SrBiF₅ (C2/c), electron carriers by r2SCAN + spin-orbit coupling -> highest power factor over relaxation time (300 K) 8.5 ×10¹⁰ W/(m K² s), highest power factor over relaxation time (600 K) 15 ×10¹⁰ W/(m K² s), highest power factor over relaxation time (900 K) 20 ×10¹⁰ W/(m K² s)
Tm(OH)₂Cl (P2₁/m), electron carriers by HSE06 hybrid DFT -> highest power factor over relaxation time (300 K) 4.2 ×10¹⁰ W/(m K² s), highest power factor over relaxation time (600 K) 12 ×10¹⁰ W/(m K² s), highest power factor over relaxation time (900 K) 22 ×10¹⁰ W/(m K² s)
Sr3AlO4F (I4/mcm), electrons by HSE06 + spin-orbit coupling -> highest power factor over relaxation time (300 K) 2.6 ×10¹⁰ W/(m K² s), highest power factor over relaxation time (600 K) 7.2 ×10¹⁰ W/(m K² s), highest power factor over relaxation time (900 K) 13 ×10¹⁰ W/(m K² s)
CdSc2S4 (Fd-3m), holes by HSE06 + spin-orbit coupling -> highest power factor over relaxation time (with a coefficient of at least 100 microvolt per K, 300 K) 11 ×10¹⁰ W/(m K² s)
Y3CuSnS7 (P63), holes by r2SCAN + spin-orbit coupling -> highest power factor over relaxation time (300 K) 5.5 ×10¹⁰ W/(m K² s), highest power factor over relaxation time (600 K) 7.3 ×10¹⁰ W/(m K² s), highest power factor over relaxation time (900 K) 7.1 ×10¹⁰ W/(m K² s)
ullmannite-type BiIrTe, electron carriers by HSE06 + spin-orbit coupling -> highest power factor over relaxation time (300 K) 20 ×10¹⁰ W/(m K² s), highest power factor over relaxation time (600 K) 61 ×10¹⁰ W/(m K² s), highest power factor over relaxation time (900 K) 100 ×10¹⁰ W/(m K² s)
Tl₄V₂O₇ (P3̄m1), electron carriers by HSE06 + spin-orbit coupling -> highest power factor over relaxation time (300 K) 6.3 ×10¹⁰ W/(m K² s), highest power factor over relaxation time (600 K) 12 ×10¹⁰ W/(m K² s), highest power factor over relaxation time (900 K) 19 ×10¹⁰ W/(m K² s)
Ba2SiP2 (P21/c), holes by r2SCAN + spin-orbit coupling (remark: The undoped crystal's own electrons and holes change the coefficient by 10 μV/K or more up to 10¹⁸ per cm³ at 600 K and up to 10¹⁹ at 900 K, and the second set's often at heavier doping and lower temperature too. Those values, of which some even have their sign reversed, hang on the gap, and on giving electrons and holes the same relaxation time. r2SCAN usually makes a gap too narrow. HSE06 gives these bands a gap of 0.80 eV) -> highest power factor over relaxation time (with a coefficient of at least 100 microvolt per K, 300 K) 3.4 ×10¹⁰ W/(m K² s)
NaDyS₂ (R3̄m), p-type transport by r2SCAN + spin-orbit coupling -> highest power factor over relaxation time (300 K) 14 ×10¹⁰ W/(m K² s), highest power factor over relaxation time (600 K) 39 ×10¹⁰ W/(m K² s), highest power factor over relaxation time (900 K) 60 ×10¹⁰ W/(m K² s)
InGa₄Sb₅ (R3m), electron carriers by HSE06 + spin-orbit coupling -> highest power factor over relaxation time (with a coefficient of at least 100 microvolt per K, 300 K) 0.68 ×10¹⁰ W/(m K² s), highest power factor over relaxation time (with a coefficient of at least 100 microvolt per K, 600 K) 29 ×10¹⁰ W/(m K² s)
NaCl-type SnS, p-type transport by HSE06 + spin-orbit coupling -> highest power factor over relaxation time (with a coefficient of at least 100 microvolt per K, 600 K) 24 ×10¹⁰ W/(m K² s), highest power factor over relaxation time (with a coefficient of at least 100 microvolt per K, 900 K) 51 ×10¹⁰ W/(m K² s)
Hg4CdTeSe4 (I-4m2), holes by r2SCAN + spin-orbit coupling (remark: The undoped crystal's own electrons and holes change the coefficient by 10 μV/K or more up to 10¹⁹ per cm³ at 300 K, up to 10²⁰ at 600 K and up to 10²⁰ at 900 K, and the second set's often at heavier doping and lower temperature too. Those values, of which some even have their sign reversed, hang on the gap, and on giving electrons and holes the same relaxation time. r2SCAN can close a real gap) -> highest power factor over relaxation time (with a coefficient of at least 100 microvolt per K, 600 K) 12 ×10¹⁰ W/(m K² s)
Ag3TaTe2Se2 (Cmm2), holes by r2SCAN + spin-orbit coupling -> highest power factor over relaxation time (300 K) 7.0 ×10¹⁰ W/(m K² s), highest power factor over relaxation time (600 K) 21 ×10¹⁰ W/(m K² s), highest power factor over relaxation time (900 K) 34 ×10¹⁰ W/(m K² s)
AsPO4 (Pnma), electrons by HSE06 + spin-orbit coupling -> highest power factor over relaxation time (300 K) 17 ×10¹⁰ W/(m K² s), highest power factor over relaxation time (600 K) 36 ×10¹⁰ W/(m K² s), highest power factor over relaxation time (900 K) 48 ×10¹⁰ W/(m K² s)
CsMo₃Se₃ (P6₃/m), p-type transport by r2SCAN + spin-orbit coupling (remark: The undoped crystal's own electrons and holes change the coefficient by 10 μV/K or more up to 10²⁰ per cm³ at 300 K, up to 10²⁰ at 600 K and up to 10²⁰ at 900 K, and the second set's often at heavier doping and lower temperature too. Those values, of which some even have their sign reversed, hang on the gap, and on giving electrons and holes the same relaxation time. r2SCAN usually makes a gap too narrow. HSE06 gives these bands a gap of 0.02 eV) -> highest power factor over relaxation time (600 K) 0.82 ×10¹⁰ W/(m K² s), highest power factor over relaxation time (900 K) 0.060 ×10¹⁰ W/(m K² s)
CuAu-ordered CuInTe₂, electron carriers by r2SCAN + spin-orbit coupling (remark: The undoped crystal's own electrons and holes change the coefficient by 10 μV/K or more up to 10¹⁹ per cm³ at 600 K and up to 10¹⁹ at 900 K, and the second set's often at heavier doping and lower temperature too. Those values hang on the gap, and on giving electrons and holes the same relaxation time. r2SCAN usually makes a gap too narrow. HSE06 gives these bands a gap of 0.63 eV) -> highest power factor over relaxation time (300 K) 4.0 ×10¹⁰ W/(m K² s), highest power factor over relaxation time (600 K) 12 ×10¹⁰ W/(m K² s), highest power factor over relaxation time (900 K) 26 ×10¹⁰ W/(m K² s)